crystal, space group, theory, imaginary refractive index k of the film at 633 nm, film n at 633 nm
La13Bi11O24Se12, Amm2, "r2SCAN with the gap of HSE06, with independent particles", 0.00, 2.74